When Mg2Zn2S3Se [R3m] is calculated with SCAN+rVV10, the calculated band-gap energy is 2.46 eV.
When Ca2Ta2VO8 [C2/c] is calculated with DFT-HSE06, the calculated band-gap energy is 2.70 eV.
When LaMnInS3 [Pnma] is calculated with DFT-HSE06, the calculated band-gap energy is 2.09 eV.
We ran DFT-HSE06 on eta-Mn$_{3}$N$_{2}$ [I4/mmm, #139] and found that its calculated band-gap energy is 0.00 eV.
We ran DFT-HSE06 on CeAg3Cl7 [Cm] and found that its calculated band-gap energy is 1.35 eV.
We ran HSEsol on cubic Ag$_{8}$Bi$_{7}$Cl$_{48}$Cs$_{16}$Tl [Fm$\bar{3}$m, #225] and found that its calculated band-gap energy is 1.96 eV.
When hexagonal AgAl$_{2}$Cu [P6$_{3}$mc, #186] is calculated with DFT-PBEsol, the calculated band-gap energy is 0.00 eV.
We ran HSE12+SOC on monoclinic CaNSb [P2$_{1}$/m, #11] and found that its calculated band-gap energy is 0.00 eV.